DFT (r2SCAN) predicts that MgGa₅ (P-62m, hexagonal) has a lowest Γ-point phonon frequency excluding acoustic modes (imaginary reported as negative) of 45.73 1/cm.
DFT (PBEsol) predicts that Re₃Ag (Cmmm, orthorhombic) has a V/N of 15 Å³/atom.
hybrid DFT (HSE06) predicts that KDySiS₄ (P2₁, monoclinic) (remark: 4f levels left out) has a calculated electronic band gap of 3.9 eV.
DFT (r2SCAN) gives PuOBr (P4/nmm, tetragonal) a VB1–VB2 splitting in the spin channel of the VBM of 0.29 eV.
SCAN+rVV10 predicts that InRhPdZn (F-43m) (on the lattice of CdRhPdZn) has a calculated electronic band gap of 0.0 eV.
r2SCAN + SOC predicts that Na₂HgCl₄ (Cmmm, orthorhombic) has a spin splitting ΔEVB of 0.00 meV, a VB spin-splitting coefficient α of 0.00 eV Å, a conduction-band spin splitting of 0.00 meV and a CB spin-splitting coefficient α of 0.00 eV Å.
DFT (r2SCAN) gives Ca₅Si₂N₆ (C2/c, monoclinic) a distance between the nearest silicon and nitrogen atoms of 1.71 Å and a distance between the nearest calcium and nitrogen atoms of 2.31 Å.
DFT (r2SCAN) gives Y₂ZrIr₄Ge₃ (P-4m2, tetragonal) a Drude plasma energy ħΩ_p of 3.00 eV, an RMS Fermi velocity of 3.97 ×10⁵ m/s, a product of electrical resistivity ρ and carrier mean free path λ of 22.7 ×10⁻¹⁶ Ω m², a lowest Drude plasma frequency of 2.35 eV, a maximum plasma energy ħω_p of 3.27 eV and a resistivity scaling figure of merit ρλ for the best axis of 19.1 ×10⁻¹⁶ Ω m².
DFT (PBEsol) predicts that GaAl₃N₂P₂ (P3m1, trigonal) (remark: without LO-TO splitting) has a top zone-centre optical mode of 687 1/cm.
DFT (r2SCAN) gives La₂CuO₄ (Cmce, orthorhombic) a 2p orbital population per O atom (occupied states) of 4.9 and an occupied O 2p band centre relative to the VBM of -3.13 eV.
DFT (r2SCAN) gives GaZrSbO₆ (P4₂nm, tetragonal) a vibrational free energy F_vib at T = 50 K of 71 meV/atom, a vibrational free energy F_vib at T = 100 K of 70 meV/atom, a vibrational free energy F_vib at T = 200 K of 62 meV/atom, a vibrational free energy F_vib at T = 298 K of 48 meV/atom, a vibrational free energy F_vib at T = 600 K of -31 meV/atom and a vibrational free energy F_vib at T = 1000 K of -192 meV/atom.
DFT (r2SCAN) gives KSnAs (P63mc) a bulk modulus of 29 GPa.